compound, space group, functional, result
Mg2Ge2P3As, C2, SevenNet-l3i5+D3(BJ) (machine-learned potential), unit cell volume 358.9 Å³; number of atoms in the cell 16; volume per atom 22.43 Å³
tetragonal Zr5Ga2Si, I4/mcm, DFT (r2SCAN), unit cell volume 639.7 Å³; number of formula units Z 4; volume per atom 19.99 Å³